Simulation summary

BaSrCu4O8 (space group Cmmm), temperature: 300, mass of: Sr, mass: 137.3 by Boltzmann equation in r2SCAN, with Sr's mass set to 137.3 → directionally averaged κ_L at 300 K from the r2SCAN phonon BTE with one element's mass altered 11.73 W m⁻¹ K⁻¹, phonon thermal conductivity κ_ph in the highest-κ direction at 300 K, from the Boltzmann equation with r2SCAN and a modified mass for one element 26.98 W m⁻¹ K⁻¹, lowest directional κ_L at 300 K (r2SCAN, phonon BTE, mass of one element altered) 3.30 W m⁻¹ K⁻¹, κ_L,max/κ_L,min at 300 K (r²SCAN, BTE, mass of one element modified) 8.17, κ_lat (avg., isotopically pure, 300 K, r2SCAN-BTE, mass of one element modified) 11.93 W m⁻¹ K⁻¹, average phonon linewidth-to-frequency ratio at 300 K from the r2SCAN Boltzmann transport equation with the mass of one element modified 1.62 %